When an I4/mmm Sr₃Ti₂O₇(001)/Imma Zn₂SnO₄(001) [spinel (100)] stack is calculated with r2SCAN+rVV10, the work per unit area to separate the interface into two free surfaces is 1.43 J/m², the minimum atom–atom distance between film and substrate is 1.94 Å and the interfacial dipole is -2.12 eV.

We ran r2SCAN+rVV10 on Sr(111) deposited on LaOCl(001) (matlockite structure) (remark: this method failed a lab check: a work of adhesion's change between two substrates) and found that its reversible work per unit area to separate the interface into two free surfaces is 0.39 J/m², its W_ad (capped at 2γ_metal) is 0.39 J/m² and its contact angle is 96 degrees.

We ran r2SCAN+rVV10 on a Fm3̄m TbAs(100)/C2/c Y₂SiO₅(101̄) stack (remark: this method failed a lab check: work of separation) and found that its work per unit area to separate the interface into two free surfaces is 1.00 J/m².

We ran r2SCAN+rVV10 on Fm-3m ScAs(100) on Fm-3m CoSi2(111) and found that its work per unit area to separate the interface into two free surfaces is 1.44 J/m², its minimum atom–atom distance between film and substrate is 2.41 Å and its contact potential difference Φ(ScAs) − Φ(CoSi₂) is -0.893 eV.

When a P3̄m1 Ta₂C(0001)/P4/nmm NaMgAs(101) stack, fit 4 is calculated with r2SCAN+rVV10 (remark: this method failed a lab check: work of separation), the work per unit area to separate the interface into two free surfaces is 1.70 J/m².

We ran r2SCAN+rVV10 on Os(0001) deposited on CaMoO₄(001) (scheelite structure) (remark: this method failed a lab check: a work of adhesion's change between two substrates) and found that its reversible work per unit area to separate the interface into two free surfaces is 1.00 J/m², its W_ad (capped at 2γ_metal) is 1.00 J/m² and its contact angle is 137 degrees.

When Pnma PtSi(101) on Pm-3n Nb3Sn(110) is calculated with r2SCAN+rVV10, the work per unit area to separate the interface into two free surfaces is 4.27 J/m², the minimum atom–atom distance between film and substrate is 2.55 Å and the contact potential difference Φ(PtSi) − Φ(Nb₃Sn) is 1.36 eV.

When a P4₂/mnm TaO₂(110)/Cmcm BaPdS₂(010) stack is calculated with r2SCAN+rVV10 (remark: this method failed a lab check: work of separation), the work per unit area to separate the interface into two free surfaces is 1.01 J/m².

When an Im3̄m Cs(110)/Cmc2₁ Al₄CO₄(110) stack is calculated with r2SCAN+rVV10 (remark: this method failed a lab check: work of separation), the work per unit area to separate the interface into two free surfaces is 0.57 J/m².

We ran r2SCAN+rVV10 on a Pm3̄m TmAu(110)/Fm3̄m Cu(110) stack, fit 3 and found that its work per unit area to separate the interface into two free surfaces is 2.72 J/m², its minimum atom–atom distance between film and substrate is 2.52 Å and its contact potential difference Φ(TmAu) − Φ(Cu) is -1.01 eV.

We ran r2SCAN+rVV10 on R-3m Ca2Pt3O8(0001) on R-3m NiBr2(0001) and found that its work per unit area to separate the interface into two free surfaces is 0.42 J/m², its minimum atom–atom distance between film and substrate is 3.18 Å and its interfacial dipole is -1.34 eV.

We ran r2SCAN+rVV10 on a Fm3̄m Li₂S(110)/Pm3̄m BaSnO₃(110) stack and found that its work per unit area to separate the interface into two free surfaces is 1.28 J/m², its minimum atom–atom distance between film and substrate is 1.95 Å and its interfacial dipole is 0.741 eV.